Simulation summary

When the interface between AlCr and amorphous HfO$_{2}$ is calculated with DFT (r2SCAN) (remark: a learned potential made the glass), the work function of the parted electrode is 4.189 eV and the unrelaxed work of separation is 2.019 J/m².
When the interface between Zr$_{3}$W and amorphous Al$_{2}$O$_{3}$ is calculated with DFT (r2SCAN) (remark: a learned potential made the glass), the work function of the parted electrode is 3.341 eV and the unrelaxed work of separation is 3.742 J/m².
We ran DFT (r2SCAN) on crystalline HfTiN2 on amorphous ZrO2 with 2 O/nm² between them (remark: a learned potential made the glass) and found that its work function of the parted electrode is 5.092 eV and its unrelaxed work of separation is 4.329 J/m².
When crystalline MoTiN2 on amorphous HfSiO4 with 7 O/nm² between them is calculated with DFT (r2SCAN) (remark: a learned potential made the glass), the work function of the parted electrode is 5.948 eV.
We ran DFT (r2SCAN) on the interface between LuTa and amorphous HfSiO$_{4}$ (remark: a learned potential made the glass) and found that its work function of the parted electrode is 2.897 eV and its unrelaxed work of separation is 2.551 J/m².
When the interface between Ta$_{3}$Ru and amorphous HfO$_{2}$ is calculated with DFT (r2SCAN) (remark: a learned potential made the glass), the work function of the parted electrode is 4.11 eV and the unrelaxed work of separation is 3.15 J/m².
When the interface between largely disordered Ca and amorphous ZrO$_{2}$, with 2 interfacial O atoms per nm² is calculated with DFT (r2SCAN) (remark: a learned potential made the glass), the work function of the parted electrode is 3.012 eV and the unrelaxed work of separation is 4.190 J/m².
We ran DFT (r2SCAN) on the interface between largely disordered Ba$_{3}$Pt and amorphous ZrO$_{2}$ (remark: a learned potential made the glass) and found that its work function of the parted electrode is 2.412 eV and its unrelaxed work of separation is 2.965 J/m².
When the interface between crystalline Ta$_{3}$WC$_{4}$ and amorphous HfO$_{2}$ is calculated with DFT (r2SCAN) (remark: a learned potential made the glass), the work function of the parted electrode is 3.711 eV and the unrelaxed work of separation is 1.739 J/m².
When the interface between crystalline Hf$_{3}$MoC$_{4}$ and amorphous HfO$_{2}$, with 4.5 interfacial O atoms per nm² is calculated with DFT (r2SCAN) (remark: a learned potential made the glass), the work function of the parted electrode is 5.015 eV.
We ran DFT (r2SCAN) on the interface between crystalline W$_{3}$ZrN$_{4}$ and amorphous HfO$_{2}$ (remark: a learned potential made the glass) and found that its work function of the parted electrode is 4.520 eV and its unrelaxed work of separation is 1.710 J/m².
We ran DFT (r2SCAN) on the interface between Rh$_{3}$Hf and amorphous Al$_{2}$O$_{3}$ (remark: a learned potential made the glass) and found that its work function of the parted electrode is 4.22 eV and its unrelaxed work of separation is 1.88 J/m².
We ran DFT (r2SCAN) on the interface between crystalline RuZn and amorphous Al$_{2}$O$_{3}$, with 4.5 interfacial O atoms per nm² (remark: a learned potential made the glass) and found that its work function of the parted electrode is 5.331 eV and its unrelaxed work of separation is 1.987 J/m².